First-principles data

crystal & space group & system & functional & remark & result \\
\hline
double perovskite Ca$_{2}$NaIO$_{6}$ & - & hole trapped by its own lattice distortion & r²SCAN & - & trapping energy 0.91 eV; level above valence band 2.36 eV; distortion energy 1.45 eV \\
WScN$_{3}$ & P2$_{1}$/m & N$_{i}$ center & r²SCAN with HSE06 band edges & further charges may be stable & emission width at 300 K (electron capture at charge +3) 0.60 eV \\
CuTa$_{2}$Si & Amm2 & - & r²SCAN & - & energy of formation -0.37 eV per atom \\
CmVO3 & Pnma & - & r²SCAN+U shifted to the HSE06 gap & - & refractive index at 589 nm (along a) 2.49; refractive index at 589 nm (along b) 2.38; refractive index at 589 nm (along c) 2.52 \\
ordered CaZr$_{0.5}$Ti$_{0.5}$SiO$_{5}$ & P$\bar{1}$ & Nb$_{Ti}$ center & r²SCAN with HSE06 band edges & further charges may be stable & zero phonon line (hole capture at charge 0) 3.94 eV; relaxation energy (hole capture at charge 0) 1.00 eV; mean phonon energy (hole capture at charge 0) 87 meV; lower bound on the Huang Rhys factor (hole capture at charge 0) 11.5; emission peak if radiative (hole capture at charge 0) 2.94 eV \\
Al$_{10}$Zn$_{2}$CuNi$_{2}$ & Amm2 & - & GGA-PBEsol & - & energy of formation -0.20 eV per atom \\
Bi$_{2}$K & Fd$\bar{3}$m & - & r²SCAN+rVV10 & - & elastic constant (C11) 45.9 GPa; elastic constant (C12) 28.8 GPa; elastic constant (C44) 9.7 GPa \\
NiSrTeO$_{6}$ & P312 & - & r²SCAN+U & - & volume 13.2 Å³ per atom \\
ordered Rb$_{0.75}$K$_{0.25}$InAsH & R3m & - & PET-OMAD-S (machine-learned potential) & - & shear modulus (Hill average) 15.56 GPa; Young's modulus (Hill average) 39.06 GPa; elastic constant C11 58.48 GPa; elastic constant C12 24.00 GPa; elastic constant C13 13.02 GPa; elastic constant C33 34.43 GPa \\
ScAgFr$_{2}$F$_{6}$ & Fm$\bar{3}$m & - & r²SCAN & - & energy of formation -3.17 eV per atom \\
CuBSe2 & Pna21 & Cr on Cu's site & r²SCAN with HSE06 band edges & further charges may be stable & emission width at 300 K (electron capture at charge +1) 0.20 eV \\
TaN(10$\bar{1}$0) (P$\bar{6}$m2) deposited on SrAl$_{4}$O$_{7}$(100) & - & - & r²SCAN+rVV10 with HSE06 band edges & this method failed a lab check: a barrier's change between two metals on one substrate & electron barrier 0.35 eV; hole barrier 5.24 eV \\